chalcopyrite BeSiAs2 was studied in PET-OMat-S (machine-learned potential), where its unit cell volume (Z = 4) equals 310.0 Å³. Within DFT-LDA, In2Ga2BAs5 [I-4m2] is found to have a cell volume V of 444.8 Å³ and a number of atoms in the cell of 20. In6Al2Sb3P3As2 [Cm] was studied in PET-OMAD-S+D3(BJ) (machine-learned potential), where its cell volume V equals 865.1 Å³, its number of atoms in the cell equals 32 and its volume per atom equals 27.04 Å³. Within PET-MAD-S 1.6 (machine-learned potential), Hf3Zr3N4O6 [Cm] is found to have a unit-cell volume (32 atoms) of 452.3 Å³ and a volume per atom of 14.14 Å³. SrGeO2 [Pnma] was studied in r²SCAN, where its cell volume equals 284.3 Å³ and its number of formula units Z equals 4. RuCuAl4 [P4/mmm] was studied in DFT-LDA, where its volume of the unit cell equals 95.03 Å³ and its number of formula units Z equals 1. Within r²SCAN+rVV10, Pd2SnRuTe6 [Pm] is found to have a volume of the conventional unit cell (Z = 6) of 1475 Å³ and a volume per atom of 24.59 Å³. Within PET-OMat-S (machine-learned potential), Mg4GaSn [P4/mmm] is found to have a unit cell volume of 148.0 Å³ and a number of formula units Z of 1. Ta3SbO10 [Pmm2] was studied in RPBE, where its unit cell volume (Z = 1) equals 203.2 Å³ and its volume per atom equals 14.51 Å³. HfMoSb4 [Cm] was studied in r²SCAN, where its unit cell volume (12 atoms) equals 277.4 Å³. AgAlGe [F-43m] was studied in GGA-PBEsol, where its unit cell volume equals 228.7 Å³, its number of formula units Z equals 4 and its volume per atom equals 19.06 Å³. Within GGA-PBE, GaAs [P63/mmc] is found to have a cell volume (4 atoms) of 79.91 Å³. Within MACE-MPA-0 (machine-learned potential), ZrPtO4 [I4_1md] is found to have a cell volume (Z = 4) of 295.9 Å³ and a volume per atom of 12.33 Å³. Ti3IrRhIn3 [P-6] was studied in DFT-LDA, where its cell volume equals 134.6 Å³ and its number of formula units Z equals 1. Na2SrPaF8 [I-4m2] was studied in r²SCAN, where its conventional cell volume equals 350.2 Å³, its number of atoms in the cell equals 24 and its volume per atom equals 14.59 Å³. orthorhombic lanthanum ferrite [Pnma] was studied in r²SCAN+U, where its unit cell volume equals 244.4 Å³, its number of atoms in the cell equals 20 and its volume per atom equals 12.22 Å³. HgZn4S2Se3 [R3m] was studied in HSE, where its unit cell volume (hexagonal axes) equals 690.2 Å³ and its number of formula units Z equals 3. Within r²SCAN, NiAs-type aluminum arsenide is found to have a volume of the conventional unit cell (4 atoms) of 72.29 Å³. Within PET-OMat-S (machine-learned potential), Nb3MoCo2 [Fmm2] is found to have a unit cell volume (Z = 4) of 366.3 Å³. Within GGA-PBEsol, Sr2Pt2InSn3 [Cm] is found to have a cell volume (16 atoms) of 386.0 Å³. Within GGA-PBE, TiCoSi [P-62m] is found to have a volume of the unit cell (9 atoms) of 116.6 Å³. B3N2As [C222] was studied in rev-vdW-DF2, where its cell volume (24 atoms) equals 199.5 Å³. MgHg3ZnTe5 [R3m] was studied in MACE-MPA-0 (machine-learned potential), where its volume of the conventional unit cell (hexagonal axes, 30 atoms) equals 1055 Å³. YPbPS [P4/mmm] was studied in PET-OMat-S (machine-learned potential), where its unit-cell volume equals 98.58 Å³ and its number of atoms in the cell equals 4.